| compound | symmetry | method | result |
|---|---|---|---|
| SrMgIn2O5 | Cmcm, #63 | DFT (r2SCAN) | unit cell volume 455.0 Å³; number of atoms in the cell 36; volume per atom 12.64 Å³ |
| 1T-hafnium diselenide | - | PBE+D3(BJ) | unit cell volume 72.63 Å³; number of formula units Z 1 |
| BaLaAgS3 | C2/m | r2SCAN+rVV10 | unit cell volume 630.5 Å³; number of formula units Z 4; volume per atom 26.27 Å³ |
| SnPtS2Se2 | Pm, #6 | PET-OMat-S+D3(BJ) (machine-learned potential) | unit cell volume 126.7 Å³; number of formula units Z 1 |
| Sc2Te3 | R-3m | hybrid DFT (HSE06) | unit cell volume (hexagonal axes, Z = 3) 473.1 Å³; volume per atom 31.54 Å³ |
| W2B3 | Cmcm, #63 | DFT-PBEsol | unit cell volume 186.2 Å³; number of atoms in the cell 20 |
| BaSrTcO4 | I4mm | DFT (r2SCAN) | unit cell volume (14 atoms) 206.5 Å³ |
| SrSnV2O8 | P-3m1, #164 | DFT (r2SCAN) | unit cell volume (12 atoms) 184.3 Å³ |
| C12H20 | P-1, #2 | r2SCAN+rVV10 | unit cell volume 229.1 Å³; number of formula units Z 1 |
| Co3C2 | Immm, #71 | DFT (r2SCAN) | unit cell volume (Z = 2) 96.50 Å³ |
| Al3NAs2 | Imm2, #44 | DFT (r2SCAN) | unit cell volume 213.4 Å³; number of atoms in the cell 12 |
| FePS | P213, #198 | DFT-PBE | unit cell volume (Z = 4) 165.6 Å³ |
| CeOTe | F-43m, #216 | DFT (LDA) | unit cell volume 283.8 Å³; number of atoms in the cell 12; volume per atom 23.65 Å³ |
| Hg2Zn2S3Se | P3m1 | WC | unit cell volume 184.5 Å³; number of formula units Z 1 |
| ZrTi2ZnIn2 | I4/mmm, #139 | DFT (LDA) | unit cell volume (24 atoms) 425.1 Å³; volume per atom 17.71 Å³ |
| Mg3Zn5S7Se | P3m1, #156 | DFT (r2SCAN) | unit cell volume 337.7 Å³; number of atoms in the cell 16 |
| Y4Zn3Ga | R-3m | DFT (r2SCAN) | unit cell volume (hexagonal axes, Z = 3) 544.6 Å³ |
| Sc2ZrO | Cmmm, #65 | hybrid DFT (HSE06) | unit cell volume (8 atoms) 141.4 Å³ |
| Zn3CdTe2Se2 | Fmm2, #42 | DFT-PBE | unit cell volume 895.5 Å³; number of formula units Z 4 |
| MgCdRh8Zn4Si2 | I4/mmm, #139 | HISS | unit cell volume 428.6 Å³; number of formula units Z 2 |
| InGa3Al4N2As6 | Cm | DFT-PBEsol | unit cell volume 681.8 Å³; number of formula units Z 2 |
| MgZnSSe | P2/m, #10 | PET-OMat-S (machine-learned potential) | unit cell volume 150.0 Å³; number of formula units Z 2 |
| full-Heusler MgPd2Sb | - | WC | unit cell volume 275.1 Å³; number of formula units Z 4 |
| PdSiGe | I-4m2 | DFT-PBEsol | unit cell volume (Z = 2) 101.1 Å³ |